DFT results

- NaGdOs3Si3 (space group P4/nmm): DFT-r2SCAN unit cell volume (Z = 2) 282.2 Å³
- HfTi2BaO6 (space group P4/mmm, tetragonal): DFT-PBEsol unit cell volume 116.3 Å³, number of formula units Z 1
- zinc-blende GaSb (space group F-43m, cubic): DFT-r2SCAN unit cell volume 230.0 Å³, number of atoms in the cell 8
- CdPb2Se3 (space group Immm, orthorhombic): PET-OMAD-S (machine-learned potential) unit cell volume 315.8 Å³, number of formula units Z 2
- Cr3Ba3N8 (space group Cmm2, orthorhombic): DFT-r2SCAN unit cell volume 469.3 Å³, number of formula units Z 2
- TaHfC2 (space group P4/nmm, tetragonal): r²SCAN+rVV10 unit cell volume 93.36 Å³, number of atoms in the cell 8, volume per atom 11.67 Å³
- SnBi2Tl2O6 (space group P-3, trigonal): r²SCAN+rVV10 unit cell volume (Z = 1) 208.7 Å³, volume per atom 18.97 Å³
- PbSc3 (space group Pm-3m, cubic): HISS unit cell volume 95.33 Å³, number of formula units Z 1
- La2MgSb4 (space group I-4m2): DFT-r2SCAN unit cell volume (14 atoms) 434.8 Å³, volume per atom 31.06 Å³
- Bi2MnTe4 (space group R-3m, rhombohedral): vdW-DF2 unit cell volume (hexagonal axes) 758.7 Å³, number of atoms in the cell 21
- HgCdPCl (space group Pna21): r²SCAN+rVV10 unit cell volume 462.6 Å³, number of atoms in the cell 16
- Zr2O (space group P-3m1, trigonal): DFT-PBEsol unit cell volume (3 atoms) 47.15 Å³
- cubic RuBaO3: PW91 unit cell volume (Z = 1) 65.73 Å³
- SnSe2O6 (space group P21/c, monoclinic): DFT-PBEsol unit cell volume (Z = 2) 271.0 Å³
- V2Si2O7 (space group P-1): r²SCAN+U unit cell volume 118.8 Å³, number of formula units Z 1, volume per atom 10.80 Å³
- Sr3(BO3)As (space group P63/mmc): r²SCAN+rVV10 unit cell volume (16 atoms) 310.1 Å³
- Cu3Au4 (space group I4/mmm, tetragonal): PET-MAD-S 1.6 (machine-learned potential) (remark: doubtful: it relaxed to a cell whose proportions differ from the given one's by over 8%) unit cell volume (Z = 2) 211.5 Å³, volume per atom 15.11 Å³
- MoWSe3Te (space group P3m1, trigonal): PET-OMat-S+D3(BJ) (machine-learned potential) unit cell volume 125.6 Å³, number of formula units Z 1, volume per atom 20.94 Å³
- Sn2CuZr (space group P4/nmm, tetragonal): DFT-r2SCAN unit cell volume (Z = 2) 160.6 Å³, volume per atom 20.07 Å³
- AuRbI3 (space group C2/m, monoclinic): r²SCAN+D3 unit cell volume 805.8 Å³, number of atoms in the cell 20, volume per atom 40.29 Å³
- InAl5N6 (space group P31m, trigonal): PET-OMAD-S (machine-learned potential) unit cell volume 134.3 Å³, number of atoms in the cell 12
- AgPtCd2 (space group Pmmm, orthorhombic): optB88-vdW unit cell volume 73.31 Å³, number of atoms in the cell 4
- Zn2KBS3Cl2 (space group R32, rhombohedral): DFT-r2SCAN unit cell volume (hexagonal axes, 27 atoms) 645.8 Å³
- ordered Hf0.5Zr0.5O2 (space group Cmmm, orthorhombic): DFT-r2SCAN unit cell volume 151.7 Å³, number of atoms in the cell 12